Formula  Space group  Case  Theory  Remark  Result
(100)-oriented tetragonal Mo2O6W surface  P42/mnm, no. 136  terminated by O over 2 O  r2SCAN+U  -  calculated gap at face 1.03 eV
tetragonal Ca2CuGe4Rh3  P-4m2, no. 115  -  r²SCAN  -  field gradient Vzz (Ca) 1.20 ×10²¹ V/m²; field gradient's asymmetry (Ca) 0.36; quadrupole coupling size (Ca) 1.18 MHz; highest NQR line (Ca) 0.249 MHz; field gradient Vzz (Cu) 3.12 ×10²¹ V/m²; field gradient's asymmetry (Cu) 0.00
monoclinic CuInPd4  C2/m, no. 12  -  r²SCAN  -  mean Bader basin volume (Pd) 16.1 Å³; mean Bader basin volume (Cu) 12.0 Å³; mean Bader basin volume (In) 14.3 Å³
SnSi6C  P3m1  at 15 GPa  r²SCAN  -  lowest optical phonon at the zone centre (negative if imaginary) 23.57 cm⁻¹
Ti4CrIn3  P4/mmm  -  r²SCAN  -  elastic constant (C11) 193 GPa; elastic constant (C12) 60.6 GPa; elastic constant (C13) 93.2 GPa; elastic constant (C33) 125 GPa; elastic constant (C44) 78.7 GPa; elastic constant (C66) 56.9 GPa
cubic Ba3O11Sc2Zn5  F-43m, no. 216  -  r²SCAN  -  mean electron mass 0.47 m_e
SrPtPd2As  C2/m  La substituting for Sr, 1 in 6  r2SCAN+SOC  -  density of states within about 0.4 eV of the Fermi level 0.448 states/eV per atom
orthorhombic K2SnF6·H2O  Fddd, no. 70  -  r2SCAN shifted to the HSE06 gap  -  onset of direct absorption at 1 per μm 7.33 eV; calculated onset above band gap 0.85 eV; onset of direct absorption at 10 per μm 8.58 eV; direct absorption at 589 nm 0.00 per μm; efficiency of an ideal solar cell 0.5 μm thick by direct absorption 0.0 %
tetragonal CoO4Zn2  P4122, no. 91  -  r2SCAN+U  -  elastic constant (C11) 298 GPa; elastic constant (C12) 115 GPa; elastic constant (C13) 151 GPa; elastic constant (C33) 239 GPa; elastic constant (C44) 83.8 GPa; elastic constant (C66) 52.7 GPa
orthorhombic In5Ni  Pmma, no. 51  -  HSE06  doubtful: it includes the strain energy of another functional's geometry  energy of formation -0.09 eV/atom
rhombohedral Ba2Ga6PdPt  R-3m, no. 166  Cd on the Ga site, 1 out of 18  PBEsol  -  density of states within about 0.4 eV of the Fermi level 0.321 states/eV per atom
HfTi2  Cmcm  -  r²SCAN  -  states at Fermi level with spin-orbit coupling 0.88 per eV per atom; cohesive energy with spin-orbit coupling 5.07 eV/atom
zinc-blende GeSi  F-43m, no. 216  Co on the Ge site, Δμ at the growth limit of lowest defect ΔH_f  r2SCAN with HSE06 band edges  -  formation energy with Fermi level in mid gap 2.73 eV
tetragonal Fe4Ge2Hf  P42/mnm, no. 136  -  r²SCAN  -  site moments (Hf) -0.19 μB; site moments (Fe) 2.58 μB
tetragonal CsF8Hg2Rb  I-4, no. 82  -  r²SCAN  -  electrons per atom (filled shells, Cs 5p) 6.0; band centre from the valence band top (filled shells, Cs 5p) -5.31 eV; electrons per atom (filled shells, Rb 4p) 6.0; band centre from the valence band top (filled shells, Rb 4p) -7.86 eV; electrons per atom (filled shells, Hg 5d) 9.5; band centre from the valence band top (filled shells, Hg 5d) -5.39 eV
tetragonal AgAl6IrTi  P4mm, no. 99  -  PBEsol  -  energy of formation -0.17 eV/atom
Fr2PCl5  I4mm  -  r2SCAN+rVV10  -  mean electron mass 1.00 m_e
(10-10)-oriented hexagonal Co5Ni surface  P-62m, no. 189  14.8 Å thick film  BEEF-vdW  -  density of states within about 0.2 eV of the Fermi level 0.974 states/eV per atom; spin polarisation near the Fermi level -71.27 %; largest spin moment on one atom 1.892 μB
orthorhombic CuRh2Zn3  Cmmm, no. 65  -  r²SCAN  -  permittivity at 633 nm (ε1) -3.3; permittivity at 633 nm (ε2) 19
InAs(100) covered by Rh(100)  -  -  r2SCAN+rVV10  -  shortest distance across 2.40 Å; interface dipole -0.520 eV
rhombohedral Br12La7Pt  R-3, no. 148  -  r2SCAN+rVV10  -  states at Fermi level with spin-orbit coupling 0.26 per eV per atom
tetragonal Al2BeN4Si  I-42m, no. 121  -  r²SCAN  -  elastic constant (C11) 332 GPa; elastic constant (C12) 154 GPa; elastic constant (C13) 160 GPa; elastic constant (C33) 358 GPa; elastic constant (C44) 210 GPa; elastic constant (C66) 203 GPa
hexagonal ZnS(10-10) [4H polytype] covered by LaCu2(10-10)  -  -  r2SCAN+rVV10  -  shortest distance across 2.58 Å; interface dipole -1.74 eV
Sr2Ag4ZnIn3  P-4m2  -  r²SCAN  -  width of hyperbolic range 0.00 eV; mean interband ε2 from 800 to 2500 nm 34